Calculated properties

## I4/mmm TiH2(101) on R-3m Bi2Te2S(0001)
r²SCAN+rVV10 results
shortest nearest-neighbour distance across the interface: 2.62 Å

## Bi3Sn4In4Sb in P-43m
r2SCAN meta-GGA results
lattice parameter along the a axis: 7.368 Å
ρ: 6.986 g/cm3
average distance from each atom to its closest neighbor: 3.168 Å
distance from bismuth to the closest atom in its first coordination shell: 3.214 Å
maximum distance from Bi to its first-shell neighbors: 3.214 Å

## K4PoSe in P4/mmm
r²SCAN+rVV10 results
atomic volume: 42.0 Å³/atom

## cubic Laves phase Fe2Yb
r2SCAN meta-GGA results
largest magnetic moment from the spin density integrated over an atomic sphere: 2.70 μ_B
altermagnetic stabilisation energy, min E_other − min EAM: -198 meV per magnetic atom

## MgB4 in Pnma, electrons
HSE06 + SOC results
Seebeck coefficient S at T = 900 K and doping concentration 1e+18 cm⁻³: -130 μV K⁻¹
Seebeck coefficient S at T = 900 K and doping concentration 1e+19 cm⁻³: -465 μV K⁻¹
Seebeck coefficient S at T = 900 K and doping concentration 1e+20 cm⁻³: -300 μV K⁻¹
Seebeck coefficient S at T = 900 K and doping concentration 1e+21 cm⁻³: -116 μV K⁻¹

## CsIBr6 in P-1
RS-DDH results
theoretical bandgap: 3.28 eV

## Pt4Ca3Sr2 in P2_1/c
r2SCAN meta-GGA results
formation energy: -0.93 eV per atom

## Fe4P3O15H3 in C2/c
r²SCAN+U results
ρ: 3.50 g/cm3